Computed values

With r2SCAN meta-GGA, we obtain for Mn7VC in P4/mmm a unit cell volume of 118.6 Å³, a number of atoms in the cell of 9 and a volume per atom of 13.18 Å³.